First-principles data

With r2SCAN+DMFT at 600 K with a fixed double counting, we obtain for AlNb₃C₂ in P6₃/mmc, No. 194 a relative DMFT spectral weight of the magnetic ions at the poorer gap edge (taken as 0 for no gap or a gap set by a wide band) of 0.00 %.